Simulation summary

According to r2SCAN, orthorhombic Nb14PdPt in #65 has an intensity reflection coefficient at 450 nm of 55 %, an intensity reflection coefficient at 550 nm of 65 %, an intensity reflection coefficient at 633 nm of 67 % and an intensity reflection coefficient at 650 nm of 67 %.